Calculations on the Nb-Co-Pt compound Nb2Co4Pt3 [P-3m1, no. 164] with DFT-LDA (remark: doubtful) yield a volume of 13.0 A^3/atom.

Calculations on SrCuSn [P63/mmc] with DFT-LDA yield a density of electronic states g(E) within roughly 0.2 eV on either side of the Fermi level of 0.862 states/eV per atom.

With r2SCAN meta-GGA, we obtain for wurtzite beryllium selenide [P6_3mc, no. 186] an electron polaron coupling constant α of 0.390, a polaronic binding energy of a conduction electron of 28 meV, a polaron effective mass m*_p (electron) of 0.42 m₀, a Fröhlich polaron coupling constant for holes of 0.516, a hole polaron binding energy of 37 meV and a polaronic hole mass of 0.88 m₀.

Calculations on SrTe2F10 [C2/c, no. 15] with r2SCAN+rVV10 yield a pressure coefficient of the band gap dE_g/dP of -63.5 meV/GPa, a calculated band gap volume deformation potential of 2.37 eV, a calculated slope of the minimum direct gap vs. ln(V/V_0) of 2.24 eV and a B of 37.3 GPa.